Calculated properties

formula	space group	system	method	remark	result
tetragonal Pd7Ge2Sb	I4/mmm, #139	-	DFT (r2SCAN)	-	mean atomic volume 16.3 Å³ per atom
cubic calcium indate	Fd-3m, #227	point defect N_O	r²SCAN with HSE06 band edges	-	(+/0) donor level above the valence band 1.02 eV; donor ionization energy (+/0) 2.54 eV
NaCdIrH6	F-43m	-	DFT (PBEsol)	-	min. optical phonon freq. at Γ (imag. as negative) 70.19 cm⁻¹
monoclinic Bi10Mo3O24	C2, #5	point defect V_Mo, 4c site (0.13, 0.96, 0.93), most favorable growth conditions for this defect	r²SCAN with HSE06 band edges	further charges may be stable; From another starting structure this defect rearranged the whole cell, so a lower form exists, its energies are upper limits, and its levels may be wrong	energy of formation for net charge -6 with the electron chemical potential at the VBM 16.26 eV
zircon-type thulium vanadate	-	-	DFT (r2SCAN)	-	average on-site IFC (Tm) 216 N/m; average on-site IFC (V) 826 N/m; average on-site IFC (O) 254 N/m
hexagonal pentacopper silicide	P-62m, #189	uniaxially strained by -2% along [11-20]	hybrid DFT (HSE06)	-	min. optical phonon freq. at Γ (imag. as negative) 99.41 cm⁻¹
Au8In2Al3	Cmmm	-	DFT (r2SCAN)	-	imaginary dielectric function ε_2 (interband only) at 3 eV 5.4; imaginary dielectric function ε_2 (interband only) at 5 eV 3.1
monoclinic CaAgGa4	C2/m, #12	(110) surface, 5.1 Å slab	DFT (LDA)	doubtful	mean density of states in a window of roughly ±0.2 eV centred on E_F 0.423 states/eV per atom
Mn3SnN antiperovskite	-	-	DFT (r2SCAN)	-	second-order elastic constant C11 154 GPa; second-order elastic constant C12 58.5 GPa; second-order elastic constant C44 69.4 GPa
hexagonal Sc2Fe3Si	P6_3/mmc, #194	(11-22) surface	DFT (r2SCAN)	-	work function 3.69 eV
tetragonal Ni5Ir4Si4	I4/m, #87	-	DFT (r2SCAN)	-	reflectivity (450 nm) 51 %; reflectivity (550 nm) 55 %; reflectivity (633 nm) 59 %; reflectivity (650 nm) 59 %
rhombohedral Ca3ScRh8	R3m, #160	-	DFT (r2SCAN)	-	DOS(E_F) 0.92 per eV per atom
monoclinic KFeCl3	C2/m, #12	-	r²SCAN+U+rVV10	-	computed smallest direct gap 3.13 eV
Nb(110) coating on MnP-type NiGe(210)	-	-	r²SCAN+rVV10	this method failed its lab check	work of separation 3.43 J/m²; work of adhesion (capped at twice the metal surface energy) 3.43 J/m²; wetting angle 67 degrees
tetragonal aluminum antimonide	P4_2/mnm, #136	-	r²SCAN+rVV10	-	electric field gradient (EFG) V_zz at aluminum nuclei 0.58 ×10²¹ V/m²; electric field gradient asymmetry η at the aluminum nucleus 0.25; magnitude of C_Q(Al) 2.04 MHz; highest Al NQR frequency 0.606 MHz; electric field gradient (EFG) V_zz at antimony nuclei 0.91 ×10²¹ V/m²; electric field gradient asymmetry η at the antimony nucleus 0.10
Sr2AgAu6Ge	C2/m	-	DFT (r2SCAN)	-	mean atomic volume 23.7 Å³ per atom